Simulation summary

crystal	symmetry	theory	result
AgIn(SeO4)2	R-3, rhombohedral	r2SCAN	shear modulus 21.1 GPa; Young's modulus 54.4 GPa; Poisson ratio 0.29; density 5.29 g/cm³; hydrostatic bulk modulus 40.0 GPa; universal anisotropy index 0.56
SrMgPd2Ge2	P-3m1, trigonal	r2SCAN	interband ε2 (3 eV) 5.1; interband ε2 (5 eV) 7.5
La3OS2	P-3m1, trigonal	r2SCAN	reflectance (450 nm) 19 %; reflectance (550 nm) 42 %; reflectance (633 nm) 68 %; reflectance (650 nm) 71 %
thallium calcium chloride	Cmcm, orthorhombic	r2SCAN+rVV10	field gradient Vzz (Tl) -2.26 ×10²¹ V/m²; field gradient's asymmetry (Tl) 0.17; field gradient Vzz (Ca) 0.80 ×10²¹ V/m²; field gradient's asymmetry (Ca) 0.40; quadrupole coupling size (Ca) 0.788 MHz; highest NQR line (Ca) 0.166 MHz